We ran VASP (PBE) on the Mg–P center in Al₄Ga₃₁In₁N₃₆ and found that its E_t − E_v is 0.6550 eV, its temperature of the DLTS peak is 316 K, its E_em is 2.53 eV and its radiative capture coefficient for electrons is 1.16 10⁻¹³ cm³/s.
When Ba incorporated into Al₁₃Ga₂₃N₃₆ is calculated with VASP (PBE+U), the E_t − E_v is 1.418 eV, the log₁₀ of the hole capture constant c_p is -10.7 cm³/s, the temperature of the DLTS peak is 708 K and the radiative capture coefficient for electrons is 0.124 10⁻¹³ cm³/s.
When the Sr impurity in a 6 nm Ga₁₈In₁₈N₃₆ layer is calculated with VASP (HSE06 on PBE+U geometries), the E_t − E_v is 0.8182 eV, the classical barrier for electron capture is 0.0597 eV, the log₁₀ of the SRH-limited carrier lifetime is -9.32 s and the log₁₀ η_int at 10 A/cm² is -2.20 %.
We ran VASP (PBE+U) on the Ca–O center in Al₁₈Ga₁₈N₃₆ and found that its E_t − E_v is 0.5234 eV, its log₁₀ of the hole capture constant c_p is -6.86 cm³/s and its radiative capture coefficient for electrons is 1.96 10⁻¹³ cm³/s.
When Ca in 10 nm of Ga19In17N36 is calculated with VASP (PBE+U), the E_t − E_v is 0.4879 eV, the classical barrier for electron capture is 0.359 eV and the log₁₀ of the SRH-limited carrier lifetime is -5.28 s.
We ran HSE06 with charge correction, with the valence edge from PBE+U shifted to HSE06 on the Ca impurity in a 10 nm Al₃Ga₂₅In₈N₃₆ layer and found that its E_t − E_v is 0.5811 eV.
When Be in 4 nm of Ga23In13N36 is calculated with HSE06 with charge correction, with the valence edge from PBE+U shifted to HSE06, the E_t − E_v is 0.7419 eV.
When C in Al8Ga28N36 is calculated with VASP (PBE+U), the E_t − E_v is 1.021 eV, the temperature of the DLTS peak is 468 K, the E_em is 2.31 eV and the radiative capture coefficient for electrons is 0.413 10⁻¹³ cm³/s.